DFT results

Compound; Space group; Functional; Remark; Result; measured
K₃Y₃TiS₈; R-3m; r²SCAN+rVV10; -; "hull distance 39 meV per atom; cohesive energy per atom 5.05 eV per atom; volumetric mass density 2.94 g/cm^3"; -
BiCr(PO₄)₂; P-3m1; r²SCAN+U; -; "hull distance 67 meV per atom; volumetric mass density 5.07 g/cm^3; SOC-corrected formation energy -2.214 eV per atom"; -
Ba2MnPtO6; P-3m1; r²SCAN+U; -; "hull distance 16 meV per atom; volumetric mass density 7.12 g/cm^3; SOC-corrected formation energy -2.174 eV per atom"; -
ordered TlBr₀.₂₅Cl₀.₇₅; Pmmm; r²SCAN+rVV10; -; "hull distance 4 meV per atom; cohesive energy per atom 3.00 eV per atom; volumetric mass density 7.39 g/cm^3; SOC-corrected formation energy -1.057 eV per atom"; -
Ba2(HF2)(PF6)F2; P-1; r²SCAN; -; "hull distance 20 meV per atom; cohesive energy per atom 4.61 eV per atom; volumetric mass density 4.06 g/cm^3"; -
C₁₄H₁₅BrO₄S; P-1; r²SCAN+rVV10; -; "hull distance 223 meV per atom; cohesive energy per atom 4.77 eV per atom; volumetric mass density 1.73 g/cm^3"; -
NaHgInCl6; P-31c; r²SCAN+rVV10; -; "hull distance 10 meV per atom; cohesive energy per atom 2.78 eV per atom; volumetric mass density 4.01 g/cm^3; SOC-corrected formation energy -1.395 eV per atom"; -
C₁₅H₁₅FN₄O₄; P-1; r²SCAN+rVV10; -; "hull distance 214 meV per atom; cohesive energy per atom 5.00 eV per atom; volumetric mass density 1.56 g/cm^3"; -
YBiBr6; C2; r²SCAN+rVV10; -; "hull distance 0.0 meV per atom; cohesive energy per atom 3.45 eV per atom; volumetric mass density 4.63 g/cm^3; SOC-corrected formation energy -1.423 eV per atom"; -
Bi₃InTe₆; Cmc2₁; r²SCAN+rVV10; -; "hull distance 111 meV per atom; cohesive energy per atom 2.73 eV per atom; volumetric mass density 7.12 g/cm^3; SOC-corrected formation energy -0.131 eV per atom"; -
Ag₂TaV₂Se₆; C2/m; r²SCAN; -; "hull distance 62 meV per atom; cohesive energy per atom 4.18 eV per atom; volumetric mass density 6.87 g/cm^3; SOC-corrected formation energy -0.705 eV per atom"; -
Ba₂BrF₃; P-3m1; r²SCAN; -; "hull distance 33 meV per atom; cohesive energy per atom 5.12 eV per atom; volumetric mass density 5.18 g/cm^3"; -
MgFe₂(PO₄)₂; P1; r²SCAN+U; -; "hull distance 37 meV per atom; volumetric mass density 3.64 g/cm^3"; -
BiZrO₄; P-1; r²SCAN; -; "hull distance 44 meV per atom; cohesive energy per atom 5.60 eV per atom; volumetric mass density 7.60 g/cm^3; SOC-corrected formation energy -2.294 eV per atom"; -
Sr₃Co₂O₆; C2/c; r²SCAN+U; -; "hull distance 0.0 meV per atom; volumetric mass density 5.69 g/cm^3"; -
MgMnInCl₅; C2/c; r²SCAN+U+rVV10; -; "hull distance 63 meV per atom; volumetric mass density 2.96 g/cm^3"; -
NaInThCl₆; P-31c; r²SCAN+rVV10; -; "hull distance 57 meV per atom; cohesive energy per atom 4.09 eV per atom; volumetric mass density 3.39 g/cm^3; SOC-corrected formation energy -2.089 eV per atom"; -
BaThSb₂; R-3m; r²SCAN+rVV10; -; "hull distance 0.0 meV per atom; cohesive energy per atom 4.81 eV per atom; volumetric mass density 6.79 g/cm^3; SOC-corrected formation energy -1.270 eV per atom"; -
CsCl-type CsF; Pm-3m; r²SCAN; -; "hull distance 72 meV per atom; cohesive energy per atom 3.56 eV per atom; volumetric mass density 5.25 g/cm^3"; CsF (Fm-3m): cohesive energy = 3.56 eV per atom, density = 4.64 g/cm³ (single crystal)
NaMn(CO3)(PO4); P21; r²SCAN+U; -; "hull distance 13 meV per atom; volumetric mass density 2.75 g/cm^3"; -
Rb₂FeTe₃O₁₂; R-3m; r²SCAN; -; "hull distance 0.0 meV per atom; cohesive energy per atom 3.95 eV per atom; volumetric mass density 5.21 g/cm^3; SOC-corrected formation energy -1.328 eV per atom"; -
LaYCu₂O₂Se₂; P4mm; r²SCAN; -; "hull distance 19 meV per atom; cohesive energy per atom 5.51 eV per atom; volumetric mass density 6.55 g/cm^3"; -
Cu₃OF₅; P-1; r²SCAN; -; "hull distance 70 meV per atom; cohesive energy per atom 3.65 eV per atom; volumetric mass density 5.03 g/cm^3"; -
Gd3CI3; P21/m; r²SCAN+rVV10; -; "hull distance 0.0 meV per atom; cohesive energy per atom 4.77 eV per atom; volumetric mass density 7.16 g/cm^3; SOC-corrected formation energy -1.198 eV per atom"; -
CaTi₄O₈; P-1; r²SCAN+U; -; "hull distance 76 meV per atom; volumetric mass density 3.45 g/cm^3"; -
C₂₆H₁₆N₂S₂; P-1; r²SCAN+rVV10; -; "hull distance 201 meV per atom; cohesive energy per atom 5.46 eV per atom; volumetric mass density 1.55 g/cm^3"; -
RbSi₂BO₆; P2₁2₁2₁; r²SCAN; -; "hull distance 0.0 meV per atom; cohesive energy per atom 6.18 eV per atom; volumetric mass density 3.23 g/cm^3"; -
LaFeO₄; I4₁/amd; r²SCAN+U; -; "hull distance 204 meV per atom; volumetric mass density 4.76 g/cm^3"; -
C₁₂H₁₉Cl₃O₂; P2₁; r²SCAN+rVV10; -; "hull distance 145 meV per atom; cohesive energy per atom 4.34 eV per atom; volumetric mass density 1.46 g/cm^3"; -
K3PmDy2Se6; C2/m; r²SCAN+rVV10; 4f levels left out; "hull distance 2 meV per atom; volumetric mass density 5.07 g/cm^3"; -
H₂Te₂S₄; P1; r²SCAN+rVV10; -; "hull distance 68 meV per atom; cohesive energy per atom 2.75 eV per atom; volumetric mass density 3.56 g/cm^3; SOC-corrected formation energy 0.007 eV per atom"; -
Na₂Mg₃Cl₈; R-3m; r²SCAN; -; "hull distance 1 meV per atom; cohesive energy per atom 3.50 eV per atom; volumetric mass density 2.19 g/cm^3"; -